{"compound": "CuTeSe₃", "space_group": "P1̄, no. 2", "method": "r²SCAN+rVV10", "elastic constant (C24) [GPa]": 10.0, "elastic constant (C25) [GPa]": -3.7, "elastic constant (C26) [GPa]": -6.6, "elastic constant (C34) [GPa]": -1.0, "elastic constant (C35) [GPa]": 1.7, "elastic constant (C36) [GPa]": -2.5}
{"compound": "Ca₂Pd₄GaAl₃", "space_group": "P4̄m2, no. 115", "method": "r2SCAN", "elastic constant (C11) [GPa]": 129, "elastic constant (C12) [GPa]": 59.6, "elastic constant (C13) [GPa]": 89.0, "elastic constant (C33) [GPa]": 113, "elastic constant (C44) [GPa]": 27.5, "elastic constant (C66) [GPa]": 11.9}
{"compound": "C₁₃H₁₄O₃", "space_group": "P1̄, no. 2", "method": "r²SCAN+rVV10", "elastic constant (C11) [GPa]": 16.7, "elastic constant (C12) [GPa]": 9.2, "elastic constant (C13) [GPa]": 8.9, "elastic constant (C22) [GPa]": 17.6, "elastic constant (C23) [GPa]": 9.3, "elastic constant (C33) [GPa]": 18.3}
{"compound": "Fe5(TeO3)6Cl2", "space_group": "P1", "method": "r²SCAN+U+rVV10", "elastic constant (C24) [GPa]": -19.3, "elastic constant (C25) [GPa]": 4.0, "elastic constant (C26) [GPa]": -1.7, "elastic constant (C34) [GPa]": -31.5, "elastic constant (C35) [GPa]": 1.8, "elastic constant (C36) [GPa]": 4.3}
{"compound": "Ca₂LuSbO₆", "space_group": "R3̄, no. 148", "method": "r2SCAN", "elastic constant (C11) [GPa]": 288, "elastic constant (C12) [GPa]": 115, "elastic constant (C13) [GPa]": 81.5, "elastic constant (C33) [GPa]": 224, "elastic constant (C44) [GPa]": 76.7, "elastic constant (C14) [GPa]": -14.8}
{"compound": "K₄BeP₂", "space_group": "R3̄m, no. 166", "method": "r²SCAN+rVV10", "elastic constant (C11) [GPa]": 36.3, "elastic constant (C12) [GPa]": 12.8, "elastic constant (C13) [GPa]": 8.1, "elastic constant (C33) [GPa]": 50.8, "elastic constant (C44) [GPa]": 4.5, "elastic constant (C14) [GPa]": 1.2}
{"compound": "La₂Al₂Ge₃", "space_group": "C2/m, no. 12", "method": "r2SCAN", "elastic constant (C11) [GPa]": 133, "elastic constant (C12) [GPa]": 37.9, "elastic constant (C13) [GPa]": 47.7, "elastic constant (C22) [GPa]": 117, "elastic constant (C23) [GPa]": 61.1, "elastic constant (C33) [GPa]": 93.9}
{"compound": "C₆H₈AgIN₂", "space_group": "P1̄, no. 2", "method": "r²SCAN+rVV10", "elastic constant (C24) [GPa]": 0.3, "elastic constant (C25) [GPa]": -0.1, "elastic constant (C26) [GPa]": -0.8, "elastic constant (C34) [GPa]": 4.7, "elastic constant (C35) [GPa]": -3.5, "elastic constant (C36) [GPa]": 1.2}
{"compound": "dimethylammonium trichlorocuprate", "space_group": "P1̄, no. 2", "method": "r²SCAN+rVV10", "elastic constant (C44) [GPa]": 11.1, "elastic constant (C55) [GPa]": 8.1, "elastic constant (C66) [GPa]": 10.3, "elastic constant (C14) [GPa]": -2.9, "elastic constant (C15) [GPa]": 0.3, "elastic constant (C16) [GPa]": -1.4}
{"compound": "La₂ZrPd₉", "space_group": "P4/mmm, no. 123", "method": "r2SCAN", "elastic constant (C11) [GPa]": 205, "elastic constant (C12) [GPa]": 101, "elastic constant (C13) [GPa]": 100, "elastic constant (C33) [GPa]": 201, "elastic constant (C44) [GPa]": 59.3, "elastic constant (C66) [GPa]": 64.8}
{"compound": "Mg₄In₂Ga₅", "space_group": "P2/m, no. 10", "method": "r2SCAN", "elastic constant (C44) [GPa]": 31.9, "elastic constant (C55) [GPa]": 16.2, "elastic constant (C66) [GPa]": 30.1, "elastic constant (C15) [GPa]": -2.5, "elastic constant (C25) [GPa]": -0.5, "elastic constant (C35) [GPa]": 1.8}
{"compound": "Ti₈Sn₂Bi", "space_group": "C2/m, no. 12", "method": "r2SCAN", "elastic constant (C46) [GPa]": 23.4}
{"compound": "Ga₂BiAs", "space_group": "P4̄m2, no. 115", "method": "r²SCAN+rVV10", "elastic constant (C11) [GPa]": 108, "elastic constant (C12) [GPa]": 20.8, "elastic constant (C13) [GPa]": 40.6, "elastic constant (C33) [GPa]": 89.5, "elastic constant (C44) [GPa]": 40.0, "elastic constant (C66) [GPa]": 22.9}
{"compound": "BaLaZnNbO₆", "space_group": "P1, no. 1", "method": "r2SCAN", "elastic constant (C24) [GPa]": 25.2, "elastic constant (C25) [GPa]": 3.1, "elastic constant (C26) [GPa]": 10.6, "elastic constant (C34) [GPa]": 5.1, "elastic constant (C35) [GPa]": 6.6, "elastic constant (C36) [GPa]": 2.9}
{"compound": "La₂AgIn₂", "space_group": "C2/m, no. 12", "method": "r2SCAN", "elastic constant (C44) [GPa]": 32.5, "elastic constant (C55) [GPa]": 18.7, "elastic constant (C66) [GPa]": 23.2, "elastic constant (C15) [GPa]": 2.8, "elastic constant (C25) [GPa]": 0.3, "elastic constant (C35) [GPa]": -1.2}
{"compound": "Hf(AsO₄)F", "space_group": "C2/m, no. 12", "method": "r2SCAN", "elastic constant (C44) [GPa]": 28.9, "elastic constant (C55) [GPa]": 71.8, "elastic constant (C66) [GPa]": 42.5, "elastic constant (C15) [GPa]": 37.6, "elastic constant (C25) [GPa]": 4.0, "elastic constant (C35) [GPa]": 31.2}
{"compound": "LiAc(CO₃)₂", "space_group": "C2/c, no. 15", "method": "r2SCAN", "elastic constant (C46) [GPa]": 21.4}
{"compound": "Sc4Mg3Co", "space_group": "P4/mmm", "method": "r2SCAN", "elastic constant (C11) [GPa]": 116, "elastic constant (C12) [GPa]": 17.0, "elastic constant (C13) [GPa]": 45.5, "elastic constant (C33) [GPa]": 69.0, "elastic constant (C44) [GPa]": 55.7, "elastic constant (C66) [GPa]": 22.4}
{"compound": "CrFe5", "space_group": "C2/m", "method": "r2SCAN", "elastic constant (C11) [GPa]": 252, "elastic constant (C12) [GPa]": 110, "elastic constant (C13) [GPa]": 87.3, "elastic constant (C22) [GPa]": 229, "elastic constant (C23) [GPa]": 126, "elastic constant (C33) [GPa]": 252}
{"compound": "Mo₂CuAl₅", "space_group": "P4/mmm, no. 123", "method": "r2SCAN", "elastic constant (C11) [GPa]": 265, "elastic constant (C12) [GPa]": 147, "elastic constant (C13) [GPa]": 68.5, "elastic constant (C33) [GPa]": 321, "elastic constant (C44) [GPa]": 114, "elastic constant (C66) [GPa]": 174}
{"compound": "Ba₅Ga₂Al₃Sn", "space_group": "P6̄m2, no. 187", "method": "r2SCAN", "elastic constant (C11) [GPa]": 64.1, "elastic constant (C12) [GPa]": 18.1, "elastic constant (C13) [GPa]": 18.6, "elastic constant (C33) [GPa]": 66.0, "elastic constant (C44) [GPa]": 21.8}
{"compound": "Ca2Pd6As", "space_group": "C2/m", "method": "r2SCAN", "elastic constant (C44) [GPa]": 20.3, "elastic constant (C55) [GPa]": 39.7, "elastic constant (C66) [GPa]": 37.1, "elastic constant (C15) [GPa]": 3.0, "elastic constant (C25) [GPa]": -0.9, "elastic constant (C35) [GPa]": 5.4}
{"compound": "FeAs₄", "space_group": "C2/m, no. 12", "method": "r2SCAN", "elastic constant (C44) [GPa]": 81.4, "elastic constant (C55) [GPa]": 111, "elastic constant (C66) [GPa]": 71.6, "elastic constant (C15) [GPa]": 13.0, "elastic constant (C25) [GPa]": -20.6, "elastic constant (C35) [GPa]": 16.6}
{"compound": "Ag₂ZnSiO₄", "space_group": "Pc, no. 7", "method": "r2SCAN", "elastic constant (C44) [GPa]": 14.3, "elastic constant (C55) [GPa]": 21.1, "elastic constant (C66) [GPa]": 15.0, "elastic constant (C15) [GPa]": 6.5, "elastic constant (C25) [GPa]": 0.5, "elastic constant (C35) [GPa]": 7.8}
{"compound": "AsTe₃", "space_group": "Cmmm, no. 65", "method": "r²SCAN+rVV10", "elastic constant (C11) [GPa]": 122, "elastic constant (C12) [GPa]": 35.5, "elastic constant (C13) [GPa]": 32.3, "elastic constant (C22) [GPa]": 89.0, "elastic constant (C23) [GPa]": 72.5, "elastic constant (C33) [GPa]": 80.1}
{"compound": "A15 Nb₃Ga", "space_group": "Pm3̄n, no. 223", "method": "r2SCAN", "elastic constant (C11) [GPa]": 271, "elastic constant (C12) [GPa]": 122, "elastic constant (C44) [GPa]": 24.5}
{"compound": "osmium disilicide", "space_group": "Cmce, no. 64", "method": "r2SCAN", "elastic constant (C11) [GPa]": 339, "elastic constant (C12) [GPa]": 148, "elastic constant (C13) [GPa]": 124, "elastic constant (C22) [GPa]": 434, "elastic constant (C23) [GPa]": 137, "elastic constant (C33) [GPa]": 411}
{"compound": "Ba3In3Al", "space_group": "C2/m", "method": "r2SCAN", "elastic constant (C11) [GPa]": 39.8, "elastic constant (C12) [GPa]": 21.2, "elastic constant (C13) [GPa]": 13.9, "elastic constant (C22) [GPa]": 39.4, "elastic constant (C23) [GPa]": 17.1, "elastic constant (C33) [GPa]": 59.4}
{"compound": "ZnGa₃Al₁₂", "space_group": "P4/mmm, no. 123", "method": "r2SCAN", "elastic constant (C11) [GPa]": 122, "elastic constant (C12) [GPa]": 59.0, "elastic constant (C13) [GPa]": 68.9, "elastic constant (C33) [GPa]": 121, "elastic constant (C44) [GPa]": 31.0, "elastic constant (C66) [GPa]": 30.3}
{"compound": "LiMg₃(PO₄)(P₂O₇)", "space_group": "Pnma, no. 62", "method": "r2SCAN", "elastic constant (C44) [GPa]": 52.2, "elastic constant (C55) [GPa]": 55.8, "elastic constant (C66) [GPa]": 66.0}
{"compound": "CaAgGe₂O₆", "space_group": "C2/c, no. 15", "method": "r2SCAN", "elastic constant (C11) [GPa]": 101, "elastic constant (C12) [GPa]": 56.4, "elastic constant (C13) [GPa]": 39.7, "elastic constant (C22) [GPa]": 96.1, "elastic constant (C23) [GPa]": 53.5, "elastic constant (C33) [GPa]": 198}
{"compound": "Rb₂US₃", "space_group": "C2/m, no. 12", "method": "r²SCAN+rVV10", "elastic constant (C46) [GPa]": 9.0}